DFT results

L12 YIn3 | PBE | unit cell volume (4 atoms): 99.51 Å³
K2CdBr2Cl2 [C2/m] | vdW-DF2 | volume of the conventional unit cell (Z = 2): 452.5 Å³
Re2B [I4/mcm] | r²SCAN | unit-cell volume: 137.9 Å³ | number of atoms in the cell: 12
CsGdMnS3 [Cmcm] | r2SCAN+rVV10 | cell volume: 664.1 Å³ | number of atoms in the cell: 24 | volume per atom: 27.67 Å³
InAlO3 [Cm] | vdW-DF-C09 | unit cell volume (Z = 4): 222.5 Å³
Pt2NiCu3 [C2/m] | r2SCAN+rVV10 | conventional cell volume: 150.8 Å³ | number of formula units Z: 2
CrTi3Te6 [C2/m] | r²SCAN | volume of the conventional unit cell: 527.6 Å³ | number of atoms in the cell: 20 | volume per atom: 26.38 Å³
CaZnSeTe [R3m] | HSE06 | unit-cell volume (hexagonal axes, Z = 3): 384.1 Å³ | volume per atom: 32.01 Å³
MoPt [P4/mmm] | PET-OMAD-S (machine-learned potential) | cell volume (Z = 1): 29.70 Å³
zinc-blende AlAs [F-43m] | GFN1-xTB (tight binding) | volume of the conventional unit cell (Z = 4): 173.7 Å³ | volume per atom: 21.71 Å³
MgS [P3m1] | r2SCAN+D4 | volume of the conventional unit cell: 629.1 Å³ | number of formula units Z: 14 | volume per atom: 22.47 Å³
Cu2BeSiTe4 [I-42m] | r2SCANh | unit cell volume: 400.3 Å³ | number of atoms in the cell: 16
LiZn7 [Fm-3m] | r²SCAN | cell volume V: 449.6 Å³ | number of atoms in the cell: 32 | volume per atom: 14.05 Å³
Ta2NS [Amm2] | PET-OMAD-S (machine-learned potential) | unit cell volume (Z = 6): 330.7 Å³
TeSe5 [C2] | r2SCAN+D3(BJ) | volume of the unit cell: 339.2 Å³ | number of atoms in the cell: 12 | volume per atom: 28.26 Å³
HfMoS4 [P-6m2] | PBE+D3(BJ) | unit cell volume: 115.1 Å³ | number of atoms in the cell: 6
KNiRhF5 [Imma] | r2SCAN+U | cell volume (Z = 4): 444.8 Å³ | volume per atom: 13.90 Å³
CdSiP2 [I-42d] | r2SCAN-L | unit-cell volume: 340.3 Å³ | number of atoms in the cell: 16
ε-Ti2N [P42/mnm] | GFN1-xTB (tight binding) | unit cell volume: 73.88 Å³ | number of atoms in the cell: 6 | volume per atom: 12.31 Å³
Hg3Zn2Se5 [R3m] | PBEsol | volume of the unit cell (hexagonal axes, 30 atoms): 784.8 Å³
InGa2Al2P5 [C2221] | SevenNet-l3i5 (machine-learned potential) | unit-cell volume: 874.8 Å³ | number of formula units Z: 4
Ga3AlNP3 [Pmm2] | PET-OMat-S (machine-learned potential) | unit-cell volume: 143.9 Å³ | number of formula units Z: 1 | volume per atom: 17.99 Å³
rutile-type MnF2 | r2SCAN+D3 (remark: D3 may have made this false) | volume of the unit cell: 77.34 Å³ | number of atoms in the cell: 6
TiWO4 [C2/m] | SevenNet-0 (machine-learned potential) | unit cell volume: 325.3 Å³ | number of atoms in the cell: 24
Ba2SrIrO6 [C2/m] | r²SCAN | volume of the conventional unit cell: 313.4 Å³ | number of atoms in the cell: 20
CsCl-type ScRu | LDA | volume of the unit cell (2 atoms): 30.77 Å³ | volume per atom: 15.39 Å³
Zn2SnTe4 [I-4] | HSE06 | conventional cell volume (14 atoms): 453.6 Å³
Fe2Co [P-3m1] | r²SCAN | cell volume V (6 atoms): 68.46 Å³
Na3NiF6 [P21/m] | r2SCAN+U | conventional cell volume: 239.8 Å³ | number of atoms in the cell: 20 | volume per atom: 11.99 Å³
WVSi4 [P4/nmm] | PBEsol | unit cell volume: 155.4 Å³ | number of atoms in the cell: 12
Ti4VGa3 [I4/mmm] | PBEsol | cell volume: 239.8 Å³ | number of atoms in the cell: 16
B2Te5 [I4/m] | PBE | unit cell volume: 392.5 Å³ | number of atoms in the cell: 14 | volume per atom: 28.04 Å³